Formula  Space group  Functional  Remark  Total magnetization per formula unit [μ_B]
TiNbSe4  #115  GGA-PBE  doubtful; another spin order may be lower  1.00
Ta12TlGe3C6Se6  #189  r²SCAN  -  0.00
In2SbAs  #115  r2SCAN+rVV10  -  0.00
Sc2TiRh5B2  #127  r²SCAN  -  0.00
FeRhCoSi  #216  r2SCAN+rVV10  -  5.59
Sr3Hf2O7  #60  r2SCAN+rVV10  -  0.00
Si3BN5  #194  r²SCAN  -  0.00
NaAlC  #129  r²SCAN  -  0.00
Mg2NiZn  #225  r²SCAN  -  0.00
Ta11CrGe24  #21  GGA-PBEsol  -  0.00
hexagonal gadolinium(III) oxide  #164  r²SCAN  -  0.00
NiCu  #164  GGA-PBE  -  0.42
Fe3Ga4  #12  r²SCAN  -  0.00
MoSeS  P-3m1  HSE06+D3  -  0.00
NiAs-type beryllium selenide  -  r²SCAN  -  0.00
GdPd  #63  r²SCAN  -  7.4
LaIrSi3  #107  GGA-PBEsol  -  0.00
Zr4Nb2Fe3Zn3  #12  mTASK  another spin order may be lower  1.45
Sr4Hf3IrO12  P-1  r²SCAN  -  1.0
Y2TaPdS6  #62  r2SCAN+rVV10  -  0.00
CrPt7  #225  WC  -  3.40
ZnNiF6  R-3  r²SCAN  -  0.00
Mo2Mn3Si  #166  GGA-PBEsol  other calculations of this phase find no net moment  3.62
WRe2C  #62  r²SCAN  -  0.00